Computed values

r2SCAN gives hexagonal Sr2Zn2GeSn (P-6m2, No. 187) a formation energy of -0.61 eV per atom.
LDA gives tetragonal ZrTi2Ru (P4mm, No. 99) a density of states within about 0.2 eV of the Fermi level of 1.318 states/eV per atom and a mean Fermi velocity of 2.694 10⁵ m/s.
r²SCAN+rVV10 gives tetragonal Pt(NH3)4Cl2 (I4/mmm, No. 139) an electron density of states mass of 0.60 m_e, an effective density of conduction states at 300 K of 1.2e+19 per cm³, a distance to the next conduction band of 0.18 eV, a hole mass of 4.7 m_e, a hole density of states mass of 12 m_e and an effective density of valence states at 300 K of 9.8e+20 per cm³.
r²SCAN+U gives rhombohedral CaTiTa(PO4)3 (R3c, No. 161) an electron density of states mass of 15 m_e, an effective density of conduction states at 300 K of 1.5e+21 per cm³, a distance to the next conduction band of its spin of 0.00 eV, a hole mass of 16 m_e, a hole density of states mass of 10 m_e and an effective density of valence states at 300 K of 8.3e+20 per cm³.